Computed values

DFT (PBEsol) run on GaAl2BN4 (space group Imm2) finished: unit-cell volume = 156.8 Å³, number of atoms in the cell = 16
DFT (PBEsol) run on GaIn₄BP₆ (space group Cm) finished: unit-cell volume = 523.1 Å³, number of formula units Z = 2, volume per atom = 21.79 Å³
rVV10 run on ZrPtS₂Se₂ (space group Pm) finished: unit-cell volume = 135.1 Å³, number of formula units Z = 1, volume per atom = 22.52 Å³
DFT (r2SCAN) run on NbMoN₂ (space group Pmma) finished: unit-cell volume = 83.25 Å³, number of atoms in the cell = 8, volume per atom = 10.41 Å³
DFT-LDA run on Al₂NP (space group R3m) finished: unit-cell volume (hexagonal axes, 12 atoms) = 175.1 Å³, volume per atom = 14.59 Å³
DFT (PBE) run on fluorite-type tin dioxide finished: unit-cell volume = 134.9 Å³, number of formula units Z = 4, volume per atom = 11.24 Å³
DFT (PBE) run on B₇N₂P₃As₂ (space group Imm2) finished: unit-cell volume (28 atoms) = 296.7 Å³
SevenNet-0 (machine-learned potential) run on Mg₂YCu₂ (space group I4/mmm) finished: unit-cell volume (10 atoms) = 195.2 Å³
DFT (PBEsol) run on In₂Ga₅N₄As₃ (space group Cm) finished: unit-cell volume (Z = 2) = 465.2 Å³
DFT (r2SCAN) run on TiV₂C₃ (space group Immm) finished: unit-cell volume = 111.2 Å³, number of atoms in the cell = 12
MACE-MPA-0+D3(BJ) (machine-learned potential) run on InGaS₂ (space group R3m) finished: unit-cell volume (hexagonal axes) = 291.3 Å³, number of formula units Z = 3
r²SCAN+SOC run on LaRh₂B₂O (space group I4/mmm) finished: unit-cell volume = 152.1 Å³, number of formula units Z = 2, volume per atom = 12.68 Å³
DFT (PBEsol) run on La₇Zn (space group Fm-3m) finished: unit-cell volume (Z = 4) = 989.9 Å³, volume per atom = 30.93 Å³
DFT-LDA run on TiAuAl (space group P-62m) finished: unit-cell volume (9 atoms) = 143.2 Å³
WC run on In3AlSb4 (space group R3m) finished: unit-cell volume (hexagonal axes) = 809.5 Å³, number of atoms in the cell = 24
AM05 run on NaLiCdO₂ (space group P3m1) finished: unit-cell volume (Z = 1) = 63.61 Å³, volume per atom = 12.72 Å³
B3PW91 run on Cd₂PbS₃ (space group P-3m1) finished: unit-cell volume (Z = 1) = 134.5 Å³
DFT (r2SCAN) run on Na₂YAgI₂Br₄ (space group P1) finished: unit-cell volume (Z = 1) = 334.7 Å³
SevenNet-l3i5 (machine-learned potential) run on TiP (titanium phosphide) (space group I4₁md) finished: unit-cell volume = 123.5 Å³, number of formula units Z = 4, volume per atom = 15.44 Å³
DFT (PBEsol) run on LaYAl₂O₆ (space group P-3m1) finished: unit-cell volume (10 atoms) = 124.9 Å³
r²SCAN+U run on Sr2VO(AsO4)2 (space group Cc) finished: unit-cell volume = 728.6 Å³, number of formula units Z = 4
hybrid DFT (HSE06) run on Mg₂InN (space group R-3m) finished: unit-cell volume (hexagonal axes) = 205.2 Å³, number of atoms in the cell = 12
DFT (PBEsol) run on LaThP₂ (space group R-3m) finished: unit-cell volume (hexagonal axes, Z = 3) = 305.4 Å³
HISS run on Ru₂NiAl₃ (space group Cmmm) finished: unit-cell volume = 150.5 Å³, number of atoms in the cell = 12
PET-OMAD-S (machine-learned potential) run on Ag5In (space group P-62m) finished: unit-cell volume = 103.9 Å³, number of formula units Z = 1
PET-OMAD-S (machine-learned potential) run on ordered Cd₀.₇₅Zn₀.₂₅Se (space group P3m1) finished: unit-cell volume (8 atoms) = 213.5 Å³
optPBE-vdW run on In₂C₃ (space group C2/m) finished: unit-cell volume = 165.7 Å³, number of formula units Z = 2
r²SCAN+rVV10 run on BaCa₂S₃ (space group P-3m1) finished: unit-cell volume = 155.2 Å³, number of formula units Z = 1
DFT (PBEsol) run on Rb₃LuCl₆ (space group R-3) finished: unit-cell volume (hexagonal axes, Z = 3) = 1014 Å³
DFT (PBE) run on La₃Pb (space group Pm-3m) finished: unit-cell volume = 132.0 Å³, number of atoms in the cell = 4
DFT-LDA run on AlB₃AsSb₃ (space group Pmm2) finished: unit-cell volume = 149.2 Å³, number of formula units Z = 1
MACE-MPA-0 (machine-learned potential) run on LuGe3O6H3 (space group R3m) (remark: doubtful: it relaxed to a cell whose proportions differ from the given one's by over 8%) finished: unit-cell volume (hexagonal axes) = 582.1 Å³, number of formula units Z = 3